- rubidium chromium hydride (Rb2CrH5) (P4/mmm): DFT (r2SCAN) energy above the ground-state hull 12 meV/atom, cohesive energy (E_coh) 2.32 eV/atom, mass density 2.62 g/cm^3
- Sn(100) bonded to InTaO4(−111): r2SCAN+rVV10 equilibrium interfacial distance d_0 2.14 Å
- LiO(10-10) [P63/mmc] on top of ZnSe(110) [F-43m]: r2SCAN+rVV10 separation work 0.18 J/m², shortest nearest-neighbour distance across the interface 2.66 Å, interfacial dipole shift -0.34 eV
- ZnIn2Se4(100) [I-4]/InGaAs2(001) [P-4m2] [zincblende (100)] heterojunction: r2SCAN+rVV10 with HSE06 band edges VBO (ZnIn2Se4 − InGaAs2) -1.02 eV, CBO (ZnIn2Se4 − InGaAs2) 0.234 eV
- Cs4KLiFe2F12 (R-3m), neutral Va_F defect, site 18h at 0.14 0.86 0.46, F-rich: r2SCAN+U total magnetic moment change ΔM 1 μ_B
- Pt5Cu intermetallic (C2/m): DFT (r2SCAN) average volume of platinum atoms by Bader partitioning 15.6 Å³, average volume of copper atoms by Bader partitioning 10.3 Å³
- Hf3Co3GeSi2 (P-6): PET-OMat-S (machine-learned potential) shear modulus (VRH average) 87.19 GPa, E_Hill 224.0 GPa, c11 259.4 GPa, c12 112.8 GPa, c13 136.0 GPa, c33 276.7 GPa
- Pd5Ni (P4/mmm): AM05 magnetization M 0.34 Bohr magnetons per atom
- Sr8As2P3 (Cmmm): r2SCAN+rVV10 E_f -1.19 eV/atom
- C12H14Cl4N2O2U (P-1): r2SCAN+rVV10 energy above the ground-state hull 145 meV/atom, cohesive energy (E_coh) 4.88 eV/atom, mass density 2.38 g/cm^3, SOC-corrected formation energy -0.549 eV/atom
- scandium iridium silicide (ScIr2Si2) (I4/mmm): DFT (r2SCAN) unscreened free-carrier plasma energy ħω_p 4.51 eV, lowest of the three principal unscreened plasma energies 3.94 eV, lowest plasmon frequency 19.14 eV, solar energy absorption of an opaque layer 47 %, luminous transmittance of a 10 nm thick film 30 %, spectral width of the indefinite-permittivity range 0.00 eV
- YCu4In6 intermetallic (I-42m): DFT (r2SCAN) Fermi-level DOS projected onto Y 4d orbitals (per eV per Y atom) 0.58, Fermi-level DOS projected onto Cu 3d orbitals (per eV per Cu atom) 0.070, Fermi-level DOS projected onto In 5s orbitals (per eV per In atom) 0.099, Fermi-level DOS projected onto In 5p orbitals (per eV per In atom) 0.22
- HgCdTe2 (Pmn21), interstitial H: DD-RSH-CAM E(+1/0) - E_VBM 1.00 eV, E_CBM - E(+1/0) 0.00 eV
- Ba2Rh3IrSn4 intermetallic (P-4m2), neutral Ir_i defect, 30-atom cell: hybrid DFT (HSE06) D(E) averaged from about 0.4 eV below to about 0.4 eV above E_F 0.446 states/eV per atom
- BaSF (P4/nmm): DFT (r2SCAN) difference in %R between polarizations (λ = 633 nm) 83 points, imaginary part of the interband dielectric function averaged over 800–2500 nm 0.0, mean absorption cross section per unit volume of a small sphere in water at wavelengths from 700 to 1350 nm 1.8 μm² per μm³, mean absorption cross section per unit volume of a small sphere in water at wavelengths from 400 to 700 nm 58.5 μm² per μm³
- ThP(100) [Fm-3m] on top of BiOBr(001) [P4/nmm]: r2SCAN+rVV10 (remark: this method failed a lab check: work of separation) separation work 0.55 J/m²
- calcium cadmium oxide (Ca2CdO3) (P-3m1), on the lattice of Ca2MgO3: G0W0+BSE binding energy of the lowest zero-momentum exciton 0.663 eV, index of refraction at 589 nm (excitons included) 2.064
- nickel sulfide (Ni5S) (C2/m): hybrid DFT (HSE06) (remark: doubtful: a missing or small moment may come from starting with too little spin, or none) D(E) averaged from about 0.2 eV below to about 0.2 eV above E_F 0.506 states/eV per atom
- Ni4PtAl5 intermetallic (P4/mmm): hybrid DFT (HSE06) D(E) averaged from about 0.2 eV below to about 0.2 eV above E_F 0.299 states/eV per atom
- Cu4GaTe5 (R3m): r2SCAN+rVV10 avg. Im ε_inter for λ from 800 to 2500 nm 17
- Mg3RhIn3 intermetallic (C2/m): DFT (r2SCAN) absorption cross section per unit volume of a small sphere in water from 400 to 700 nm 12 μm²/μm³, absorption cross section per unit volume of a small sphere in water from 700 to 1350 nm 3.4 μm²/μm³
- Co3Ni2Rh2 intermetallic (C2/m): r2SCAN with spin–orbit coupling magnetic hardness parameter √(K/(μ₀M_s²)) 0.39, theoretical maximum energy product 281 kJ/m³, spin-only magnetisation 1.28 T
- Pa3Al intermetallic (Pm-3m): DFT (r2SCAN) average volume per atom 23.1 Å3/atom
- Sr2ZnGeN (P21/m): DFT (r2SCAN) average volume per atom 23.3 Å3/atom
- Sr3Pd2Sn7 intermetallic (Cmmm): DFT (r2SCAN) Fermi-level density of states g(E_F) in the presence of SOC 0.44 per eV per atom
- Ba2MgP2 (Ibam): r2SCAN+rVV10 and r2SCAN electron polaron coupling constant α 1.11, electron polaron binding energy 33 meV, electron polaron mass 0.45 m0, Fröhlich coupling constant α for holes 1.17, E_b (hole polaron) 35 meV, hole polaron effective mass 0.52 m0
- Sn(110) [I41/amd] on a KInTe2(110) [I4/mcm] substrate, coincidence cell 2: r2SCAN+rVV10 with HSE06 band edges (remark: this method failed a lab check: a barrier's change between two metals on one substrate) φ_Bn 1.01 eV, φ_Bp 0.598 eV
- CaLaB5O10 (P21/c): DFT (r2SCAN) E_f -2.97 eV/atom
- V3Se4 (C2/m): DFT (r2SCAN) dip position in the reflection spectrum 650 nm, reflectivity at the bottom of the spectral dip 32 %
- BaScF5 (P4/mmm): DFT (r2SCAN) m_e* 3.36 m0
- potassium sodium zinc fluoride (KNa2ZnF6) (P21/c): DFT (r2SCAN) Fermi-level DOS projected onto Zn 3d orbitals (per eV per Zn atom) 1.03, Fermi-level DOS projected onto F 2p orbitals (per eV per F atom) 0.61
- francium protactinium telluride (Fr2PaTe3) (C2/m): r2SCAN+rVV10 energy above the ground-state hull 0.0 meV/atom, mass density 6.42 g/cm^3, SOC-corrected formation energy -1.202 eV/atom